Calculated properties

Crystal, Space group, System, Method, Result
Ca4Al2Si2O11, C2, holes in the valence band, r2SCAN with spin–orbit coupling, max. power factor/τ (T = 300 K) 40 ×10¹⁰ W/(m K² s); max. power factor/τ (T = 600 K) 54 ×10¹⁰ W/(m K² s); max. power factor/τ (T = 900 K) 59 ×10¹⁰ W/(m K² s)
MgMn4Se2Te3, I-4m2, -, MACE-MPA-0 (machine-learned potential), elastic stiffness constant C44 16.12 GPa; Voigt-Reuss-Hill Poisson ratio ν_VRH 0.354; polycrystalline P-wave velocity 3.715 km s⁻¹; isotropic aggregate VS 1.768 km s⁻¹; elastic-constant Debye temperature TD 189.3 K